Formula, Space group, Functional, Resistivity temperature coefficient α at 300 K [% per K], 77 K resistivity [uOhm cm], 8 nm wire resistivity at 300 K along the best of three axes [uOhm cm], Current-weighted average electron MFP ⟨ℓ⟩ at 300 K [nm], Drude scattering time τ at 300 K [fs], "κe (Wiedemann–Franz, 300 K) [W/(m K)]"
Ni2Ta3Si, Fd-3m, r2SCAN, 0.35, 49, 290, 1.4, 7.6, 2.8
Pd5Ba, P6/mmm, r2SCAN, 0.35, 5.7, 28, 5.0, 10, 27
BaIrCuAl5, Imm2, PBEsol+SOC, 0.37, 2.8, 26, 11, 15, 39
HfGe, Fm-3m, PBEsol+SOC, 0.36, 8.5, 100, 13, 24, 15
BaSr2Al2Sn2, Immm, r2SCAN, 0.36, 14, 68, 6.3, 12, 9.0
InPd2Y2, P4/mbm, r2SCAN, 0.35, 7.8, 39, 6.1, 10, 19
SnSc3C, Pm-3m, PBEsol+SOC, 0.41, 2.1, 55, 8.6, 24, 32
Zr5Si3N, P6_3/mcm, r2SCAN, 0.37, 12, 55, 3.9, 9.6, 10
In3Au3Sr, Pmmn, r2SCAN, 0.34, 4.9, 33, 8.6, 9.6, 33
Heusler ZnNi2Ge, -, r2SCAN, 0.35, 3.0, 27, 6.3, 6.7, 49
PdMgY, P-62m, r2SCAN, 0.35, 11, 42, 4.1, 7.7, 13
Ga7MgLa2, P-4m2, r2SCAN, 0.35, 9.1, 60, 3.9, 5.7, 16
SnPd2, Pnma, r2SCAN, 0.34, 4.1, 31, 8.2, 10, 38
AlIr2TaCa, I-4m2, PBEsol+SOC, 0.35, 7.7, 45, 4.4, 11, 18
Al2AgPtLa, P4/nmm, PBEsol+SOC, 0.35, 7.8, 41, 3.8, 7.6, 18
SnLu3C, Pm-3m, r2SCAN, 0.37, 5.4, 64, 7.2, 14, 25